We ran r²SCAN+rVV10 on the TlSeS (310) surface (space group C2) and found that its surface energy is 0.26 J/m2. When the (13-1) surface of Hg2WO4 (space group C2/c) is calculated with r²SCAN+U, the surface energy is 0.34 J/m2. We ran r²SCAN on the Ti2AlN (20-23) surface (space group P63/mmc) and found that its surface energy is 2.20 J/m2. When the SrMg3SnN4 (10-1) surface (space group Cm) is calculated with r²SCAN (remark: may be polar), the surface energy is 1.53 J/m2.